[r²SCAN+rVV10, against HSE06's band edges] orthorhombic Ag2SnTe2Se (Cmc21), H interstitial: H⁺ interstitial formation energy at the valence band edge = 1.05 eV